DFT results

Sr4GeS5 (I4)
functional: r2SCAN+rVV10
electron effective mass: 0.46 m_e

Y3Pt5Cu2 (P4/mbm)
functional: r2SCAN
states at the Fermi level: 0.38 per eV per atom

Ge1 Hf1 Mn1 (No. 139)
functional: r2SCAN
interband ε2 (0.5 eV): 34
interband ε2 (0.75 eV): 30
interband ε2 (1 eV): 29
interband ε2 (1.25 eV): 24
interband ε2 (1.5 eV): 17
interband ε2 (2 eV): 15

SrTa4O11 (P6322)
functional: Boltzmann equation in r2SCAN
share of the lattice thermal conductivity that is tunnelling between modes at 300 K by the Boltzmann equation in r2SCAN: 27.94 %
ratio of the best direction's lattice thermal conductivity to the worst's at 300 K by the Boltzmann equation in r2SCAN: 1.87
lattice thermal conductivity in r2SCAN at 300 K in the worst direction: 1.80 W/(m K)
mean width of the phonons, as a share of their frequency, at 300 K by the Boltzmann equation in r2SCAN: 4.48 %
mean lattice thermal conductivity at 300 K by the Boltzmann equation in r2SCAN: 2.36 W/(m K)